DFT results

When orthorhombic MgPtGe [Pnma] is calculated with r2SCAN, the Pt 5d projected DOS at the Fermi level (states/eV per Pt atom) is 0.20, the Ge 4s projected DOS at the Fermi level (states/eV per Ge atom) is 0.058 and the Ge 4p projected DOS at the Fermi level (states/eV per Ge atom) is 0.39.
We ran r2SCAN+rVV10 and r2SCAN on triclinic Ag2AsPS4 [P1] (remark: signs depend on the cell's orientation) and found that its piezoelectric stress coefficient e21 is -0.12 C/m2, its piezoelectric stress coefficient e22 is -0.32 C/m2, its piezoelectric stress coefficient e23 is -0.17 C/m2, its piezoelectric stress coefficient e24 is 0.04 C/m2, its piezoelectric stress coefficient e25 is -0.03 C/m2 and its piezoelectric stress coefficient e26 is 0.07 C/m2.
We ran r2SCAN+rVV10 on InNpI6 [C2] and found that its number of 5p electrons per iodine atom in filled states is 5.2 and its I 5p-band center vs. VBM (occupied states) is -2.24 eV.
When trigonal Ta2C (ditantalum carbide) [P-31m] is calculated with r2SCAN+SOC, the calculated electronic band gap is 0.00 eV. Measurements on Ta2C (hexagonal) find a band gap of 0 eV (metallic, no gap).
When orthorhombic SnTa2Se4 [Imm2] is calculated with r2SCAN+rVV10, the mean atomic volume is 23.4 Å^3/atom.
When Cr interstitial migration in SiGe (ordered zinc-blende, 1+ charge state, unpaired electrons: 5) is calculated with r2SCAN, the energy barrier for migration in three dimensions is 0.62 eV.
We ran HSE06 on the point defect Sr(i) in cubic strontium titanium oxide [Pm-3m] (remark: further charges may be stable; The perfect crystal gains by a distortion that a defect or a carrier set off in another calculation, so it is probably unstable at 0 K, and these numbers are for the undistorted form) and found that its trap level Et − Ev (+1/+2) is 3.34 eV, its trap depth Ec − Et (+1/+2) is 0.00 eV, its trap level Et − Ev (0/+1) is 3.34 eV and its trap depth Ec − Et (0/+1) is 0.00 eV.
When CaB2O4 [Pbcn] is calculated with r2SCAN, the elastic constant C11 is 191 GPa, the elastic constant C12 is 67.8 GPa, the elastic constant C13 is 66.7 GPa, the elastic constant C22 is 279 GPa, the elastic constant C23 is 22.3 GPa and the elastic constant C33 is 84.0 GPa.
We ran r2SCAN on tetragonal Cs2NaAsBr2Cl4 [I4/mmm] and found that its softest optical mode frequency at q = 0 (negative if unstable) is 21.67 cm^-1, its mean electronic dielectric constant ε∞ is 3.306, its n_avg (long-wavelength limit, mean over directions) is 1.818 and its signed birefringence (nε − nω) is 0.075.
We ran r2SCAN+rVV10 on P63mc Al4SiC4(10-10) on R3m MoS2(0001) and found that its work of separation per unit area is 0.94 J m-2, its d_min (film–substrate) is 1.78 Å and its interface dipole is -0.92 eV.
When CO2 [P42/mnm] (started as P42/mnm) is calculated with SCAN+rVV10, the heat of formation is -1.36 eV/atom.
We ran r2SCAN+rVV10 on amorphous Hf69Sc31 oxynitride with 23% N (remark: a learned potential made the glass) and found that its mean Born charge of Hf is 4.87 e, its mean Born charge of N is -3.20 e, its mean Born charge of O is -2.62 e and its mean Born charge of Sc is 3.81 e.
We ran r2SCAN on orthorhombic BiSc2TeO8 [Cmmm] and found that its lightness (L*) is 43, its redness (a*) is 3, its b* value is -10 and its CIELAB chroma C* is 10.
We ran r2SCAN on rhombohedral P3Te2O12 [R-3] and found that its phosphorus electric field gradient (Vzz) is -3.29 ×10²¹ V/m² and its P quadrupolar asymmetry parameter ηQ is 0.50.
We ran r2SCAN+rVV10 on K2Po5 [C2/m] and found that its number of 3p electrons per potassium atom in filled states is 6.0, its centroid of the occupied K 3p PDOS (EF = 0) is -14.66 eV, its number of 6p electrons per polonium atom in filled states is 4.3 and its centroid of the occupied Po 6p PDOS (EF = 0) is -2.44 eV.
When the (11-20) surface of CaPdPb [P-62m] (ending in Pb over 2 Ca) is calculated with r2SCAN, the work function Φ is 3.18 eV.